DFT results

| Compound | Method | Remark | Static dielectric constant |
|---|---|---|---|
| amorphous Al54Hf46 oxide | r2SCAN | a learned potential made the glass | 13.756 |
| amorphous aluminum sodium oxide (Na/(Al+Na) = 0.34) | r2SCAN | a learned potential made the glass | 7.250 |
| amorphous gallium tin oxide (Ga0.87Sn0.13O1.565) | r2SCAN | a learned potential made the glass | 11.403 |
| a-S-Ge-In (23 at.% Ge and 18 at.% In, balance S) | r2SCAN | a learned potential made the glass | 15.141 |
| amorphous hafnium scandium strontium oxide (Sc/(Hf+Sc+Sr) = 0.3, Sr/(Hf+Sc+Sr) = 0.19) | r2SCAN | a learned potential made the glass | 17.106 |
| amorphous hafnium yttrium magnesium oxide (Y/(Hf+Y+Mg) = 0.17, Mg/(Hf+Y+Mg) = 0.15) | r2SCAN | a learned potential made the glass | 18.763 |
| amorphous indium zinc gallium germanium oxide (Zn/(In+Zn+Ga+Ge) = 0.3, Ga/(In+Zn+Ga+Ge) = 0.22, Ge/(In+Zn+Ga+Ge) = 0.16) | r2SCAN | a learned potential made the glass | 14.809 |